{"compound": "Zr2Ni3", "space_group": "Cmce", "method": "N12", "volume of the unit cell (Z = 4) [Å³]": 299.3, "volume per atom [Å³]": 14.97}
{"compound": "AuCuZn2", "space_group": "Pmmn", "method": "DFT (PBEsol)", "conventional cell volume (Z = 2) [Å³]": 110.9, "volume per atom [Å³]": 13.87}
{"compound": "Mg2TiVN4", "space_group": "I-4m2", "method": "DFT (PBEsol)", "volume of the unit cell [Å³]": 147.8, "number of atoms in the cell": 16}
{"compound": "Li8Sm3Hg5", "space_group": "C2", "method": "r2SCAN meta-GGA", "conventional cell volume [Å³]": 663.0, "number of atoms in the cell": 32}
{"compound": "Hf12O23", "space_group": "P1", "method": "r2SCAN meta-GGA", "volume of the unit cell (35 atoms) [Å³]": 502.2}
{"compound": "NaAg3I4", "space_group": "P-43m", "method": "GFN1-xTB (tight binding)", "unit cell volume (Z = 1) [Å³]": 295.4}
{"compound": "Ba3GaO", "space_group": "Pm-3m", "method": "HSE06 hybrid DFT", "conventional cell volume (5 atoms) [Å³]": 160.4}
{"compound": "LuHf2Pt3Sn2Bi", "space_group": "Cmc21", "method": "r2SCAN meta-GGA", "unit cell volume (36 atoms) [Å³]": 768.6}
{"compound": "NiAs-type PtBi", "space_group": "P63/mmc", "method": "optB88-vdW", "cell volume [Å³]": 97.87, "number of atoms in the cell": 4}
{"compound": "Ca6Ni16Si7", "space_group": "Fm-3m", "method": "r2SCAN meta-GGA", "volume of the conventional unit cell (116 atoms) [Å³]": 1592}
{"compound": "Y3Li2Ag", "space_group": "P4/mmm", "method": "HISS+SOC", "volume of the unit cell (Z = 1) [Å³]": 153.4}
{"compound": "cubic CsPbF3", "space_group": "Pm-3m", "method": "SevenNet-0 (machine-learned potential)", "volume of the conventional unit cell [Å³]": 117.6, "number of formula units Z": 1, "volume per atom [Å³]": 23.53}
{"compound": "NaLi2AcBi2", "space_group": "P-3m1", "method": "r2SCAN meta-GGA", "unit cell volume (Z = 1) [Å³]": 163.7}
{"compound": "Ga5Al3Bi8", "space_group": "R3m", "method": "DFT (PBEsol)", "unit-cell volume (hexagonal axes) [Å³]": 1528, "number of formula units Z": 3}
{"compound": "Na2NiO2", "space_group": "Immm", "method": "DFT (PBEsol)", "volume of the unit cell (Z = 2) [Å³]": 121.8}
{"compound": "GaAlN2", "space_group": "P3m1", "method": "PET-OMat-S (machine-learned potential)", "volume of the unit cell [Å³]": 44.74, "number of atoms in the cell": 4}